Computed values

BeMgP4Sn2 (space group No. 82) by MS1 => unit cell volume 358.9 Å³, number of atoms in the cell 16